Simulation summary

Calculations on Sc2GeC [No. 194] with r2SCAN meta-GGA yield a shear modulus of 78.3 GPa, a Young's modulus of 190 GPa, a Poisson ratio of 0.21, a density of 4.35 g/cm³, a hydrostatic bulk modulus of 109 GPa and a universal anisotropy index of 0.07.

Calculations on perovskite RhCaO3 with r2SCAN meta-GGA yield a shear modulus of 76 GPa and a Young's modulus of 201 GPa.